Compound; Space group; Functional; Unit cell volume [Å³]; Number of formula units Z
CuInZrTe₄; No. 10; r2SCAN+rVV10; 425.0; 2